compound; space group; system; functional; result
Sn2TiVC4; P3m1; lattice fixed to that of HfTiSn2C4; DFT-PBEsol; minimum optical phonon frequency ω_min at the Γ point (imaginary modes negative) 60.07 cm⁻¹
Ca2BN; C2/m; -; r2SCAN+rVV10; "stiffness matrix element C44 25.7 GPa; stiffness matrix element C55 20.8 GPa; stiffness matrix element C66 13.9 GPa; stiffness matrix element C15 -5.0 GPa; stiffness matrix element C25 0.8 GPa; stiffness matrix element C35 5.3 GPa"
PbBiO5As; C2/m; -; GW (G0W0 from r2SCAN); computed energy gap 4.33 eV
beta-TiAl2O5; -; temperature: 600 K; DFT-r2SCAN; "median heat-carrier MFP 30 nm; median vg (heat carriers) 4.5 km/s; thermal-conductivity-weighted median phonon lifetime 6.2 ps"